Crystal, Space group, Functional, Curie–Weiss θ [K]
Y3IrO7, "P2_1/m, no. 11", r²SCAN, -101
K2HgAuCl6, "C2/m, no. 12", r2SCAN+rVV10, -110
La2PdScO6, C2/m, r²SCAN, -45
Cd2PaVO6, R3, r²SCAN, 7.6
CoFeS2, "Aem2, no. 39", r²SCAN, -1010
MnP2S6, "C2/c, no. 15", r²SCAN, -67
ZrFe2SiP, I4mm, r²SCAN, -303
NiSeO4, C2/c, r2SCAN+U, -29